Calculated properties

ScHfN2 (I41/amd) (wavelength: 633, thickness: 10) was studied in GGA-PBEsol, where its redness a* equals 32, its yellowness b* equals 58, its chroma C* equals 67, its share of sunlight that a flat surface absorbs equals 29 %, its transmittance of daylight through a film 10 nm thick equals 91 % and its width of the hyperbolic range of photon energy equals 0.00 eV. LiMoO3 (R3c) (wavelength: 633, thickness: 10) was studied in GGA-PBEsol, where its redness a* equals 34, its yellowness b* equals -16, its chroma C* equals 38, its share of sunlight that a flat surface absorbs equals 51 %, its transmittance of daylight through a film 10 nm thick equals 93 % and its width of the hyperbolic range of photon energy equals 0.00 eV. Cd3Si8C8 (P3m1) (wavelength: 450, thickness: 10) was studied in GGA-PBEsol, where its redness a* equals -6, its yellowness b* equals 44, its chroma C* equals 44, its share of sunlight that a flat surface absorbs equals 49 %, its transmittance of daylight through a film 10 nm thick equals 58 % and its width of the hyperbolic range of photon energy equals 0.21 eV. Ba5Ac2Nb16O40 (Pm) (wavelength: 555, thickness: 200) was studied in r²SCAN, where its redness a* equals 4, its yellowness b* equals 4, its chroma C* equals 5, its share of sunlight that a flat surface absorbs equals 72 %, its transmittance of daylight through a film 200 nm thick equals 3 % and its width of the hyperbolic range of photon energy equals 0.00 eV.